DFT (r2SCAN) gives KNaLi2Be4Sb3P (space group Cm) (remark: doubtful: the cell and its end members may not have kept one structure) an energy of mixing from KNaLi2Be4P4 and KNaLi2Be4Sb4 in the C2/m structure of 24.50 meV/atom.